Task: estimate the r²SCAN result for SnZr [#62].
Answer: Zr-4d N(E_F) per eV per Zr atom 0.34, Sn-5s N(E_F) per eV per Sn atom 0.004 and Sn-5p N(E_F) per eV per Sn atom 0.045

Task: estimate the r²SCAN result for Co2AgSe4 [#227].
Answer: Ag-4d N(E_F) per eV per Ag atom 0.20, Co-3d N(E_F) per eV per Co atom 0.51 and Se-4p N(E_F) per eV per Se atom 0.48

Task: estimate the r²SCAN result for Zn4Pt15Mn [#123].
Answer: Mn-3d N(E_F) per eV per Mn atom 0.27, Pt-5d N(E_F) per eV per Pt atom 0.83 and Zn-3d N(E_F) per eV per Zn atom 0.017

Task: estimate the r²SCAN result for Al2Rh2CoFeHf2 [#115].
Answer: Hf-5d N(E_F) per eV per Hf atom 0.15, Fe-3d N(E_F) per eV per Fe atom 0.13, Co-3d N(E_F) per eV per Co atom 0.17, Rh-4d N(E_F) per eV per Rh atom 0.15 and Al-3p N(E_F) per eV per Al atom 0.12